Calculated properties

According to LC-ωPBE+SOC, MgPb4Te3SSe (Cm, No. 8) has a cell volume of 617.2 Å³ and a number of formula units Z of 2.
According to DFT (r2SCAN), W3N (R-3c, No. 167) has a unit cell volume (hexagonal axes) of 317.0 Å³ and a number of formula units Z of 6.
At the DFT (r2SCAN) level, spinel CoNi2S4 (Fd-3m) shows a unit cell volume of 811.6 Å³ and a number of formula units Z of 8.
According to DFT (r2SCAN), Ag3VS3Se (R3m, No. 160) has a cell volume (hexagonal axes) of 652.2 Å³, a number of atoms in the cell of 24 and a volume per atom of 27.17 Å³.
At the DFT (r2SCAN) level, Tb2FeCo2 (Cmce, No. 64) shows a unit cell volume of 359.4 Å³ and a number of formula units Z of 4.
According to DFT (PBE), Ir2Sb (Fm-3m, No. 225) has a cell volume V (Z = 4) of 223.6 Å³.
At the PBE+D3(BJ) level, In2SbBi (P4mm) shows a volume of the conventional unit cell (4 atoms) of 114.0 Å³.
According to BEEF-vdW, MgHg3Te4 (P-43m, No. 215) has a conventional cell volume of 299.6 Å³ and a number of formula units Z of 1.
According to MACE-MPA-0 (machine-learned potential), MnFeGe (P63/mmc) has a unit cell volume of 74.80 Å³ and a number of atoms in the cell of 6.
According to DFT (PBE), Sr2SbI (R-3m, No. 166) has a conventional cell volume (hexagonal axes) of 489.2 Å³ and a number of formula units Z of 3.
At the hybrid DFT (HSE06) level, černýite (copper cadmium tin sulphide) shows a unit cell volume of 345.1 Å³ and a number of formula units Z of 2.
According to DFT (PBE), WTeMoO9 (Amm2, No. 38) has a unit cell volume of 334.2 Å³ and a number of formula units Z of 2.
At the r²SCAN+rVV10 level, Sr3AlO4F (I4/mcm) shows a unit cell volume of 502.9 Å³, a number of atoms in the cell of 36 and a volume per atom of 13.97 Å³.
At the r²SCAN+D3 level, Lu2SbHO2 (Fmm2) shows a unit cell volume of 373.0 Å³ and a number of atoms in the cell of 24.
At the DFT (r2SCAN) level, HfNb2O5 (P-1) shows a cell volume V of 899.2 Å³ and a number of atoms in the cell of 64.
According to r²SCANh, magnesium ferrite (Imma, No. 74) has a cell volume (Z = 4) of 289.8 Å³ and a volume per atom of 10.35 Å³.
At the SevenNet-0 (machine-learned potential) level, FeCoNi (I4mm) (remark: doubtful: it relaxed to a cell whose proportions differ from the given one's by over 8%) shows a conventional cell volume of 65.37 Å³ and a number of formula units Z of 2.
At the BEEF-vdW level, MnIr2Ga4 (R-3m, No. 166) shows a unit cell volume (hexagonal axes) of 329.3 Å³ and a number of atoms in the cell of 21.
At the r²SCAN+U level, FeP2O7 (Cc) shows a unit cell volume (Z = 4) of 516.4 Å³ and a volume per atom of 12.91 Å³.
According to DFT (PBEsol), Hf3Pt (Pm-3n, No. 223) has a cell volume V of 151.3 Å³, a number of formula units Z of 2 and a volume per atom of 18.91 Å³.
According to DFT (r2SCAN), BaHfSeS2 (Pnma, No. 62) has a unit-cell volume of 505.4 Å³ and a number of formula units Z of 4.
At the DFT (r2SCAN) level, ScAg2GaS4 (P1, No. 1) shows a unit cell volume (Z = 3) of 547.0 Å³ and a volume per atom of 22.79 Å³.
According to DFT (PBEsol), silver vanadium trioxide (Im-3, No. 204) has a volume of the conventional unit cell of 408.1 Å³, a number of formula units Z of 8 and a volume per atom of 10.20 Å³.
According to DFT (PBEsol), TaWMo2P4 (P-6m2, No. 187) has a cell volume V of 142.2 Å³ and a number of atoms in the cell of 8.
According to RPBE, alpha-Bi2O2(SeO3) (remark: it relaxed far from the starting structure) has a volume of the unit cell of 1210 Å³ and a number of formula units Z of 8.
According to DFT (PBEsol), CoRu (R-3m, No. 166) (remark: not the ground state) has a cell volume V (hexagonal axes) of 71.13 Å³, a number of atoms in the cell of 6 and a volume per atom of 11.85 Å³.
At the B3LYP level, thenardite (Na2SO4) (Fddd) shows a volume of the conventional unit cell of 724.1 Å³ and a number of atoms in the cell of 56.
According to vdW-DF-cx, LiBa2TcO6 (Fm-3m, No. 225) has a cell volume V of 519.6 Å³ and a number of atoms in the cell of 40.
At the PBE+D3(BJ) level, SnMgTe2 (P-6m2) shows a unit cell volume of 307.7 Å³ and a number of formula units Z of 2.
At the PET-MAD-S 1.6 (machine-learned potential) level, MgPb4SSe4 (I4/m, No. 87) shows a unit-cell volume of 547.5 Å³, a number of atoms in the cell of 20 and a volume per atom of 27.37 Å³.
At the SevenNet-0 (machine-learned potential) level, Hf2V3Rh (R-3m, No. 166) shows a unit cell volume (hexagonal axes) of 297.4 Å³ and a number of atoms in the cell of 18.
According to DFT (r2SCAN), La2Pd4GeP3 (P-4m2, No. 115) has a unit cell volume (10 atoms) of 183.2 Å³.